Computed values

CePbBa2O6 [R-3] by r2SCAN meta-GGA → enthalpy of formation -2.7 eV/atom
CoNiLi2F6 [R3] by r2SCAN+U → conduction-band density-of-states effective mass 46 m_0, effective conduction band density of states (300 K) 7.9e+21 per cm³, energy offset of the next same-spin conduction band 1.01 eV, absolute energy difference between the majority- and minority-spin conduction band edges 0.26 eV, mh 15 m_0, DOS effective mass m*_DOS (holes) 16 m_0
BaLa4Si3O13 [P21/m], (110) surface by r2SCAN meta-GGA → surface energy σ 0.9 J/m2
CoNaCs2O4 [P2_1/m] by r2SCAN+U → ΔE_hull 45 meV atom⁻¹, ρ_calc 4.54 g/cm3
Ba3Mn2ScO9 [P63/mmc], at 600 K by r2SCAN+U → a-axis phonon thermal conductivity κph 1.9 W m-1 K-1, lattice thermal conductivity along the b axis 1.9 W m-1 K-1, lattice part of the thermal conductivity along c 2.3 W m-1 K-1
ordered MnSb0.5As0.5 [P-6m2] by r2SCAN meta-GGA → Vzz at the Mn nucleus -2.20 ×10²¹ V/m², asymmetry parameter of the electric field gradient at Mn 0.00, magnitude of the Mn quadrupole coupling constant 17.6 MHz, position of the highest-frequency peak in the manganese NQR spectrum 5.27 MHz, Vzz at the Sb nucleus 0.97 ×10²¹ V/m², asymmetry parameter of the electric field gradient at Sb 0.00
Sn2Au3Ag [Cmcm] by r2SCAN meta-GGA → real part of the dielectric constant at a wavelength of 633 nm -14, ε2 at 633 nm 20
SnLa2S5 [Pbam], p-type conduction by HSE06+SOC → maximum power factor per unit relaxation time (PF/τ) at 300 K 7.8 ×10¹⁰ W/(m K² s), maximum power factor per unit relaxation time (PF/τ) at 600 K 20 ×10¹⁰ W/(m K² s), maximum power factor per unit relaxation time (PF/τ) at 900 K 30 ×10¹⁰ W/(m K² s)